Calculated properties

formula  space group  method  result
trigonal Zn$_3$TiGe$_2$O$_9$  P$\bar{3}$  r2SCAN+rVV10  unit cell volume 298.8 Å³; number of formula units Z 2
monoclinic Zn$_2$Al$_5$  C2/m  PBE  unit cell volume 226.5 Å³; number of atoms in the cell 14